Calculated properties

r2SCAN predicts that tetragonal Ba₅In in P4/mmm, No. 123 has a mean atomic volume of 58.0 Å3/atom.
r2SCAN predicts that migration of the Ni interstitial in rhombohedral LiTaO₃ (q = +2, unpaired electrons: 2) (remark: this method missed its lab check) has a migration barrier in the (0 0 1) plane of 1.92 eV.
HSE06 gives cubic Be₆Si₅O₁₂ in I-43m, No. 217 a calculated smallest valence-to-conduction band separation at the same k-point of 6.17 eV.
r2SCAN predicts that hexagonal Sr₂CoGa₃ in P6₃/mmc, No. 194 has a mean atomic volume of 21.8 Å3/atom.
r2SCAN predicts that CaSc5Pt6 in Cmmm has a 3d orbital population per Sc atom (occupied states) of 1.8, a barycentre of the filled part of the Sc 3d band referenced to the Fermi energy of -2.99 eV, a 5d orbital population per Pt atom (occupied states) of 9.1 and a barycentre of the filled part of the Pt 5d band referenced to the Fermi energy of -3.66 eV.
r2SCAN gives tetragonal CaY₃Pt₄ in I4/mmm, No. 139 a ratio of absorption cross-section to particle volume for a small sphere suspended in water at wavelengths of 400 to 700 nm of 29 μm²/μm³ and a ratio of absorption cross-section to particle volume for a small sphere suspended in water at wavelengths of 700 to 1350 nm of 7.6 μm²/μm³.
BEEF-vdW gives tetragonal Ti₂Ag in I4/mmm, No. 139 a mean atomic volume of 17.5 Å3/atom.
r²SCAN+rVV10 with HSE06 band edges gives Pnma ScAlO3(001) on Fm-3m BaF2(110) a valence band lineup (ScAlO₃ measured from BaF₂) of 2.50 eV and a conduction band lineup (ScAlO₃ measured from BaF₂) of 0.202 eV.